Se (Cmcm) | r²SCAN+rVV10 | conventional cell volume 233.2 Å³ | number of atoms in the cell 8
Mn3Ru13 (Amm2) | r²SCAN | unit cell volume (Z = 2) 433.6 Å³